First-principles data

1. Ca3NiIn3Si2 in No. 189: r2SCAN energy above the convex hull 135 meV atom⁻¹, E_coh 3.53 eV atom⁻¹, D(E_F) 0.27 per eV per atom, bare linear specific-heat coefficient γ_b 5.76 mJ/(mol K²), crystallographic density D_x 4.87 g/cm³
2. YAu4ZnAl2 in No. 166: r2SCAN energy above the convex hull 58 meV atom⁻¹, E_coh 3.85 eV atom⁻¹, D(E_F) 0.34 per eV per atom, bare linear specific-heat coefficient γ_b 6.32 mJ/(mol K²), crystallographic density D_x 11.36 g/cm³, formation energy with SOC -0.564 eV atom⁻¹
3. Sr4InBi in No. 59: r2SCAN energy above the convex hull 54 meV atom⁻¹, E_coh 2.63 eV atom⁻¹, D(E_F) 0.11 per eV per atom, bare linear specific-heat coefficient γ_b 1.50 mJ/(mol K²), crystallographic density D_x 4.96 g/cm³, formation energy with SOC -0.641 eV atom⁻¹
4. CaYIn4O8 in No. 160: r2SCAN energy above the convex hull 99 meV atom⁻¹, E_coh 5.03 eV atom⁻¹, D(E_F) 0.11 per eV per atom, bare linear specific-heat coefficient γ_b 3.5 mJ/(mol K²), crystallographic density D_x 5.81 g/cm³